Simulation summary

Crystal, Symmetry, Method, Remark, Mixing enthalpy with respect to P-3m1 LiRhS₂ and P-3m1 CuRhS₂ [meV per atom]
Li2CuRh3S6, R-3, r2SCAN meta-GGA, doubtful: the cell and its end members may not have kept one structure, 2.593